Calculated properties

Ba<sub>6</sub>IrPtAg<sub>2</sub> (No. 146) was studied in DFT-r2SCAN, where its resistivity–mean free path product along the worst axis equals 38.4 ×10⁻¹⁶ Ω m².
SrIr<sub>3</sub>P<sub>2</sub> (No. 12) was studied in DFT-r2SCAN, where its resistivity–mean free path product along the worst axis equals 66.5 ×10⁻¹⁶ Ω m².
Within DFT-r2SCAN, MgAu4 (Imma) is found to have a resistivity–mean free path product along the worst axis of 13.6 ×10⁻¹⁶ Ω m².
Within r2SCAN+rVV10, Ba6SbI5 (C2/m) is found to have a resistivity–mean free path product along the worst axis of 26.0 ×10⁻¹⁶ Ω m².
Sr<sub>6</sub>NiRh (No. 12) was studied in r2SCAN+rVV10, where its resistivity–mean free path product along the worst axis equals 50.5 ×10⁻¹⁶ Ω m² and its spin polarization P of the electric current equals -8 %.
Within DFT-r2SCAN, HfTaMo (No. 74) is found to have a resistivity–mean free path product along the worst axis of 12.3 ×10⁻¹⁶ Ω m².
Within DFT-r2SCAN, Hf<sub>4</sub>PdCuP<sub>2</sub> (No. 6) is found to have a resistivity–mean free path product along the worst axis of 42.5 ×10⁻¹⁶ Ω m².
CoGaGe (No. 129) was studied in DFT-r2SCAN, where its resistivity–mean free path product along the worst axis equals 35.7 ×10⁻¹⁶ Ω m².
LaGa<sub>2</sub>Al<sub>3</sub> (No. 12) was studied in DFT-r2SCAN, where its resistivity–mean free path product along the worst axis equals 43.2 ×10⁻¹⁶ Ω m².
Ti<sub>2</sub>NbS<sub>6</sub> (No. 12) was studied in r2SCAN+rVV10, where its resistivity–mean free path product along the worst axis equals 134 ×10⁻¹⁶ Ω m².
Sc<sub>5</sub>Mg<sub>2</sub>RuIr<sub>2</sub> (No. 127) was studied in DFT-r2SCAN, where its resistivity–mean free path product along the worst axis equals 29.0 ×10⁻¹⁶ Ω m².
Within r2SCAN+rVV10, Ba2GaBiSb (Pmmn) is found to have a resistivity–mean free path product along the worst axis of 183 ×10⁻¹⁶ Ω m².
Cu<sub>3</sub>Ti<sub>3</sub>NbO<sub>12</sub> (No. 148) was studied in DFT-r2SCAN, where its resistivity–mean free path product along the worst axis equals 108 ×10⁻¹⁶ Ω m².
Sr<sub>2</sub>AuGa<sub>3</sub>Ge<sub>4</sub> (No. 115) was studied in DFT-r2SCAN, where its resistivity–mean free path product along the worst axis equals 99.3 ×10⁻¹⁶ Ω m².
CePdHg (No. 189) was studied in DFT-r2SCAN, where its resistivity–mean free path product along the worst axis equals 22.5 ×10⁻¹⁶ Ω m².
erbium monosilicide (ErSi) (No. 62) was studied in DFT-r2SCAN, where its resistivity–mean free path product along the worst axis equals 41.0 ×10⁻¹⁶ Ω m².